First-principles data

| crystal | space group | case | theory | remark | substitution energy E$_{sub}$ [eV] |
|---|---|---|---|---|---|
| TiInTlF$_6$ | Cm | Cl dopant on a F site (Cl$_\text{F}$) (site 3 of 4), 1-in-24 replacement | r2SCAN meta-GGA | doubtful: the cell isn't fully relaxed | 2.25 |
| Cu$_2$Ag$_5$ | I4/mmm | Au dopant on an Ag site (Au$_\text{Ag}$) (site 3 of 3), 1-in-25 replacement | r²SCAN+D4 | doubtful: it includes the strain energy of another functional's geometry | -0.26 |
| SiGe | Pmmn | Bi substituting for Si, 1 in 16 | r²SCAN+SOC | doubtful: it includes the strain energy of another functional's geometry | 1.69 |
| Ta3Al2C | P4132 | S substituting for C, 1 in 4 | N12 | - | 0.67 |